{"formula": "Ba4ScPu3O12", "sg": "C2/m", "xc": "r2SCAN+U", "nearest-neighbour Pu–O distance [angstrom]": 2.13, "nearest-neighbour Sc–O distance [angstrom]": 2.14, "nearest-neighbour Ba–O distance [angstrom]": 2.71}
{"formula": "Li3FeV(P2O7)2", "sg": "P1", "xc": "r2SCAN+U", "μ_0M [T]": 0.26}
{"formula": "Pr5GeSi2", "sg": "I4/mcm", "case": "(101) surface, outermost layer Pr, subsurface Pr and Si", "xc": "r2SCAN", "work function φ [eV]": 2.70}
{"formula": "CaMg4Ir", "sg": "Pmma", "xc": "r2SCAN", "B_0 [GPa]": 45}
{"formula": "rock-salt PbSe", "sg": "Fm-3m", "xc": "rVV10", "C33 [GPa]": 121, "C44 [GPa]": 16.5, "C66 [GPa]": 16.5, "measured": "C44 15.9 GPa (rock salt, 298 K)"}
{"formula": "Cr(Se2O5)(HSeO3)", "sg": "Pnma", "xc": "HSE06", "calculated smallest valence-to-conduction band separation at the same k-point [eV]": 4.64}
{"formula": "CaAl2Se4", "sg": "Cccm", "xc": "r2SCAN+rVV10", "calculated smallest valence-to-conduction band separation at the same k-point [eV]": 3.59}
{"formula": "rock-salt InAs", "case": "pressure: 2 GPa", "xc": "LAK", "near-Fermi-level density of states (DOS, window half-width ≈ 0.2 eV) [states/eV per atom]": 0.545, "mean Fermi velocity ⟨v_F⟩ [10⁵ m/s]": 7.445}
{"formula": "In2TeS4", "sg": "I4/m", "case": "(100) surface", "xc": "r2SCAN+rVV10", "E_surf [J m⁻²]": 0.39}
{"formula": "MgPo", "sg": "F-43m", "case": "(211) surface", "xc": "r2SCAN", "E_surf [J m⁻²]": 0.42}
{"formula": "Bi2In4S9", "sg": "P-3c1", "case": "V_S defect, 12g (0.03, 0.38, 0.92)", "xc": "r2SCAN with HSE06 band edges", "(2+/0) thermodynamic transition level above the valence band edge [eV]": 1.27, "(2+/0) thermodynamic transition level below the conduction band edge [eV]": 0.68, "(0/2-) thermodynamic transition level above the valence band edge [eV]": 1.58, "(0/2-) thermodynamic transition level below the conduction band edge [eV]": 0.37}
{"formula": "Sr3Cu2Al7", "sg": "R-3m", "xc": "r2SCAN", "abs. cross section per particle volume (small sphere in water, 400–700 nm) [μm²/μm³]": 17, "abs. cross section per particle volume (small sphere in water, 700–1350 nm) [μm²/μm³]": 5.0}
{"formula": "Ga4As3P", "sg": "P-43m", "case": "(100) surface", "xc": "r2SCAN", "E_surf [J m⁻²]": 1.09}
{"formula": "Cd2SnSiAs2Sb2", "sg": "P1", "xc": "HSE06", "calculated minimum direct band gap [eV]": 0.570}
{"formula": "MgPt7In2P2", "sg": "I4/mmm", "xc": "r2SCAN", "interband ε_2 at 3 eV": 11, "interband ε_2 at 5 eV": 5.0}
{"formula": "C18H22N4O6", "sg": "P-1", "xc": "r2SCAN+rVV10", "24 component of the elastic stiffness tensor in Voigt notation [GPa]": -9.1, "25 component of the elastic stiffness tensor in Voigt notation [GPa]": 2.3, "26 component of the elastic stiffness tensor in Voigt notation [GPa]": -4.1, "34 component of the elastic stiffness tensor in Voigt notation [GPa]": -7.7, "35 component of the elastic stiffness tensor in Voigt notation [GPa]": -4.4, "36 component of the elastic stiffness tensor in Voigt notation [GPa]": -1.0}